Computed values

Q: What does r²SCAN with HSE06 band edges give for a B monovacancy in tetragonal Cu₂GaBS₄ [I4̄] (in the growth limit that most favours this defect)?
A: The formation energy E_f of the defect with charge -3 for a Fermi level at the top of the valence band is 5.81 eV.

Task: estimate the r²SCAN with HSE06 band edges result for S incorporated on the O sublattice in polar orthorhombic HfO₂ [Pca2₁] (lattice site 4a (0.13 0.43 0.36), growth environment most favourable for its incorporation) (remark: further charges may be stable).
Answer: formation energy E_f of the defect with charge +4 for a Fermi level at the top of the valence band -3.63 eV, formation energy E_f of the defect with charge +3 for a Fermi level at the top of the valence band -1.88 eV, formation energy E_f of the defect with charge +2 for a Fermi level at the top of the valence band -1.45 eV, formation energy E_f of the defect with charge +1 for a Fermi level at the top of the valence band 0.64 eV and formation energy E_f of the defect with charge 0 for a Fermi level at the top of the valence band 2.21 eV

Q: What does r²SCAN with HSE06 band edges give for a Ge monovacancy in orthorhombic Ge₂ON₂ [Cmc2₁] (assuming phase equilibrium with the bulk decomposition products) (remark: further charges may be stable)?
A: The formation energy E_f of the defect with charge -4 for a Fermi level at the top of the valence band is 21.68 eV.

Q: What does r²SCAN+rVV10 with HSE06 band edges give for a Na monovacancy in rhombohedral Na₄HgP₂ [R3̄m] (6c site (0, 0, 0.4), most favorable growth conditions for this defect) (remark: further charges may be stable)?
A: The formation energy E_f of the defect with charge 0 for a Fermi level at the top of the valence band is 1.20 eV and the formation energy E_f of the defect with charge -1 for a Fermi level at the top of the valence band is 1.93 eV.